CrFeIr6 (space group P4/mmm)
functional: r2SCAN
energy above hull (E_hull): 23 meV/atom
cohesive energy per atom: 6.52 eV atom⁻¹
Fermi-level density of states: 0.79 per eV per atom
bare electronic specific heat coefficient γ: 14.96 mJ/(mol K²)
crystal density: 18.97 g/cm3
formation energy per atom including spin-orbit coupling: -0.162 eV atom⁻¹

Sn2PtHf6 (space group P-62m)
functional: r2SCAN
energy above hull (E_hull): 0.0 meV/atom
cohesive energy per atom: 6.16 eV atom⁻¹
Fermi-level density of states: 0.59 per eV per atom
bare electronic specific heat coefficient γ: 12.51 mJ/(mol K²)
crystal density: 13.04 g/cm3
formation energy per atom including spin-orbit coupling: -0.568 eV atom⁻¹

Y2Pd3GaSn4 (space group P-4m2)
functional: r2SCAN
energy above hull (E_hull): 80 meV/atom
cohesive energy per atom: 4.29 eV atom⁻¹
Fermi-level density of states: 0.23 per eV per atom
bare electronic specific heat coefficient γ: 5.5 mJ/(mol K²)
crystal density: 8.01 g/cm3
formation energy per atom including spin-orbit coupling: -0.650 eV atom⁻¹

BaMg3Rh (space group Pm-3m)
functional: r2SCAN
energy above hull (E_hull): 10 meV/atom
cohesive energy per atom: 2.80 eV atom⁻¹
Fermi-level density of states: 0.59 per eV per atom
bare electronic specific heat coefficient γ: 6.90 mJ/(mol K²)
crystal density: 3.85 g/cm3

Zn2WTi5 (space group I4/mmm)
functional: r2SCAN
energy above hull (E_hull): 37 meV/atom
cohesive energy per atom: 4.40 eV atom⁻¹
Fermi-level density of states: 0.93 per eV per atom
bare electronic specific heat coefficient γ: 17.60 mJ/(mol K²)
crystal density: 7.16 g/cm3
formation energy per atom including spin-orbit coupling: -0.107 eV atom⁻¹

Mn2ThGe2 (space group I4/mmm)
functional: r2SCAN
energy above hull (E_hull): 0.0 meV/atom
cohesive energy per atom: 4.63 eV atom⁻¹
Fermi-level density of states: 0.26 per eV per atom
bare electronic specific heat coefficient γ: 3.10 mJ/(mol K²)
crystal density: 8.58 g/cm3
formation energy per atom including spin-orbit coupling: -0.600 eV atom⁻¹

CrNb2Te2Se4 (space group P1)
functional: r2SCAN+rVV10
energy above hull (E_hull): 81 meV/atom
cohesive energy per atom: 4.41 eV atom⁻¹
Fermi-level density of states: 0.51 per eV per atom
bare electronic specific heat coefficient γ: 10.89 mJ/(mol K²)
crystal density: 6.33 g/cm3
formation energy per atom including spin-orbit coupling: -0.733 eV atom⁻¹

Zr3Cu4P2 (space group P-62m)
functional: r2SCAN
energy above hull (E_hull): 42 meV/atom
cohesive energy per atom: 5.12 eV atom⁻¹
Fermi-level density of states: 0.37 per eV per atom
bare electronic specific heat coefficient γ: 7.92 mJ/(mol K²)
crystal density: 7.31 g/cm3

InZnPt2Sr (space group I-4m2)
functional: r2SCAN
energy above hull (E_hull): 54 meV/atom
cohesive energy per atom: 4.17 eV atom⁻¹
Fermi-level density of states: 0.39 per eV per atom
bare electronic specific heat coefficient γ: 4.60 mJ/(mol K²)
crystal density: 10.2 g/cm3
formation energy per atom including spin-orbit coupling: -0.732 eV atom⁻¹

Ag5Co2La4 (space group P2/m)
functional: r2SCAN
energy above hull (E_hull): 97 meV/atom
cohesive energy per atom: 3.72 eV atom⁻¹
Fermi-level density of states: 0.71 per eV per atom
bare electronic specific heat coefficient γ: 18.5 mJ/(mol K²)
crystal density: 7.64 g/cm3

Ga2In2Y3 (space group C2/m)
functional: r2SCAN
energy above hull (E_hull): 52 meV/atom
cohesive energy per atom: 3.92 eV atom⁻¹
Fermi-level density of states: 0.63 per eV per atom
bare electronic specific heat coefficient γ: 10.43 mJ/(mol K²)
crystal density: 6.04 g/cm3

AuSr2 (space group Pnma)
functional: r2SCAN
energy above hull (E_hull): 38 meV/atom
cohesive energy per atom: 2.89 eV atom⁻¹
Fermi-level density of states: 0.80 per eV per atom
bare electronic specific heat coefficient γ: 5.67 mJ/(mol K²)
crystal density: 5.91 g/cm3
formation energy per atom including spin-orbit coupling: -0.561 eV atom⁻¹

Au4Pt2Ca (space group I4/mmm)
functional: r2SCAN
energy above hull (E_hull): 39 meV/atom
cohesive energy per atom: 4.28 eV atom⁻¹
Fermi-level density of states: 0.38 per eV per atom
bare electronic specific heat coefficient γ: 6.30 mJ/(mol K²)
crystal density: 15.58 g/cm3
formation energy per atom including spin-orbit coupling: -0.404 eV atom⁻¹

La6Mg2Ag (space group C2/m)
functional: r2SCAN
energy above hull (E_hull): 74 meV/atom
cohesive energy per atom: 3.37 eV atom⁻¹
Fermi-level density of states: 0.99 per eV per atom
bare electronic specific heat coefficient γ: 21.06 mJ/(mol K²)
crystal density: 5.61 g/cm3

AlIrMnV (space group F-43m)
functional: r2SCAN
energy above hull (E_hull): 51 meV/atom
cohesive energy per atom: 5.23 eV atom⁻¹
Fermi-level density of states: 0.11 per eV per atom
bare electronic specific heat coefficient γ: 1.04 mJ/(mol K²)
crystal density: 10.63 g/cm3
formation energy per atom including spin-orbit coupling: -0.578 eV atom⁻¹

AlIr6Ti5 (space group Immm)
functional: r2SCAN
energy above hull (E_hull): 0.0 meV/atom
cohesive energy per atom: 6.81 eV atom⁻¹
Fermi-level density of states: 0.52 per eV per atom
bare electronic specific heat coefficient γ: 14.6 mJ/(mol K²)
crystal density: 13.43 g/cm3
formation energy per atom including spin-orbit coupling: -0.986 eV atom⁻¹